We ran PET-OMat-S (machine-learned potential) on GaBP2 in #156 and found that its unit cell volume is 64.05 Å³ and its number of atoms in the cell is 4.
When BaAuO4 in P-1 is calculated with PBEsol (remark: doubtful: it relaxed to a cell whose proportions differ from the given one's by over 8%), the unit cell volume is 190.1 Å³ and the number of atoms in the cell is 12.
When KSrMnRuO6 in #216 is calculated with r²SCAN, the unit cell volume is 453.2 Å³ and the number of atoms in the cell is 40.
When Ir4Pd in #87 is calculated with MS-PBEl, the unit cell volume is 140.3 Å³ and the number of atoms in the cell is 10.